monoclinic Ba$_2$Zn$_2$AsPO [Cm] by r²SCAN => electron effective mass 0.33 electron masses
tetragonal LaCuSb$_2$ [P4/nmm] by r2SCAN+rVV10 => electrons per atom (filled shells, La 5d) 2.3, band centre from the Fermi level (filled shells, La 5d) -2.66 eV, electrons per atom (filled shells, La 4f) 0.2, band centre from the Fermi level (filled shells, La 4f) -1.52 eV, electrons per atom (filled shells, Cu 3d) 9.8, band centre from the Fermi level (filled shells, Cu 3d) -3.06 eV
orthorhombic Ag$_4$AuSn [Amm2] by r²SCAN => states at Fermi level with spin-orbit coupling 0.25 per eV per atom
monoclinic Tl$_3$AgF$_6$ [C2/m] by r²SCAN => hole mass (at 4° from the normal to the bc plane) 1.6 m_e, hole mass (at 4° from c) 3.6 m_e, hole mass (along b) 4.0 m_e
monoclinic HfNbSe$_2$Te$_2$ [C2/m], under biaxial strain of +1% in the (100) plane, other dimensions fixed by SOGGA11 => theoretical band gap 0.00 eV
rhombohedral LuHCl [R-3m], negative charge carriers (e⁻) by HSE06+SOC => Seebeck coefficient at 300 K (doping 1e+18 per cm³) -21 μV/K, Seebeck coefficient at 300 K (doping 1e+19 per cm³) -21 μV/K, Seebeck coefficient at 300 K (doping 1e+20 per cm³) -22 μV/K, Seebeck coefficient at 300 K (doping 1e+21 per cm³) -20 μV/K
Sr5P4 [Cmce] by r2SCAN+rVV10 => shear modulus 28.8 GPa, Young's modulus 71.9 GPa, Poisson ratio 0.25, density 3.77 g/cm³, hydrostatic bulk modulus 47.4 GPa, universal anisotropy index 0.46
monoclinic AgV$_2$S$_4$ [C2/m] by r²SCAN => mean Bader charge (Ag) 0.55 e, mean Bader charge (V) 1.55 e, mean Bader charge (S) -0.91 e
orthorhombic Bi$_2$Se$_3$, under uniaxial strain of +0.75% in the [010] direction by GGA-PBEsol => energy relative to the unstrained cell 0.260 meV/atom, uniaxial stress, positive in tension 0.414 GPa
cubic Y$_2$O$_3$ [Ia-3], pair made of silicon substituting for yttrium and an oxygen vacancy by HSE (remark: shallow levels aren't counted) => highest stable charge 3 e, lowest stable charge -3 e
Sc3Zn2Ga [P4/mmm], (110) surface, 4.7 Å film by r2SCAN+SOC => work function 3.80 eV
NaBa3RuO6 [R-3c] by r²SCAN => Neel temperature 44 K, mean field temperature 60 K, Curie Weiss temperature -55 K, magnon bandwidth 11 meV, fastest magnon speed 7.0 km/s, slowest magnon speed 4.4 km/s
tetragonal YB$_2$C$_2$ [P4/mbm] by HSE06+SOC => undoped conductivity over relaxation time (300 K) 610 ×10¹⁸ per Ω m s, undoped conductivity over relaxation time (600 K) 600 ×10¹⁸ per Ω m s, undoped conductivity over relaxation time (900 K) 600 ×10¹⁸ per Ω m s
orthorhombic BaSn$_3$Te$_4$ [Cmmm], negative charge carriers (e⁻) by r2SCAN+SOC (remark: The undoped crystal's own electrons and holes change the coefficient by 10 μV/K or more up to 10¹⁸ per cm³ at 600 K and up to 10¹⁹ at 900 K, and the second set's often at heavier doping and lower temperature too. Those values hang on the gap, and on giving electrons and holes the same relaxation time. r2SCAN usually makes a gap too narrow. HSE06 gives these bands a gap of 0.41 eV) => Seebeck coefficient at 600 K (doping 1e+18 per cm³) -269 μV/K, Seebeck coefficient at 600 K (doping 1e+19 per cm³) -230 μV/K, Seebeck coefficient at 600 K (doping 1e+20 per cm³) -136 μV/K
tetragonal CaRhB [P4/nmm] by r2SCAN+rVV10 => mean Bader charge (Ca) 1.11 e, mean Bader charge (Rh) -0.57 e, mean Bader charge (B) -0.54 e
rhombohedral CaCd$_2$ZnS$_4$ [R3m], with the lattice vectors of CaCd$_2$ZnSe$_4$ by HSE (remark: without LO-TO splitting) => highest zone-center phonon 293 cm⁻¹
monoclinic Rb$_2$CeThS$_4$ [P2/m] by r2SCAN+rVV10 => plasma frequency 1.49 eV, rms Fermi velocity 1.93 ×10⁵ m/s, resistivity times mean free path 46.3 ×10⁻¹⁶ Ω m², lowest plasma frequency 0.93 eV, highest plasma frequency 1.71 eV, resistivity times mean free path along best axis 34.7 ×10⁻¹⁶ Ω m²
rhombohedral ScGa$_2$Al$_2$N$_5$ [R3m], (0001) biaxial strain, ε = -0.5% by HSE12 => lowest optical phonon at the zone centre (negative if imaginary) 65.10 cm⁻¹
triclinic CsNaFeBr$_4$ [P-1] by r2SCAN+U+rVV10 => electron density of states mass 22 m_e, effective density of conduction states at 300 K 2.5e+21 per cm³, distance to the next conduction band of its spin 0.26 eV, hole mass 8.0 m_e, hole density of states mass 7.2 m_e, effective density of valence states at 300 K 4.8e+20 per cm³
Zr2Ti3Rh [R-3m] by r²SCAN => interband ε2 (3 eV) 16, interband ε2 (5 eV) 11
orthorhombic Y$_2$Zn$_2$Ge$_3$ [Cmcm] by r²SCAN => permittivity at 633 nm (ε1) 4.7, permittivity at 633 nm (ε2) 19
monoclinic BaSr$_3$Ga [C2/m] by r²SCAN (remark: metallic, and in good metals electrons carry most of the heat) => bulk over shear modulus 2.19, longitudinal sound speed 2.73 km/s, transverse sound speed 1.45 km/s, mean sound speed 1.62 km/s, Debye temperature 135 K, minimum lattice thermal conductivity 0.24 W/(m K)
orthorhombic Y$_6$Ag$_5$Ga [Cmmm] by r²SCAN => bulk modulus 72 GPa
β-Al$_{0.5}$In$_{0.5}$GaO$_3$/β-(Al$_{0.75}$In$_{0.25}$)$_2$O$_3$ heterojunction (substrate: β-Al$_{1.25}$In$_{0.5}$Ga$_{0.25}$O$_3$(001)) by a dielectric-dependent hybrid+SOC (remark: this method failed a lab check: barrier for holes) => hole barrier from the first layer into the second 0.490 eV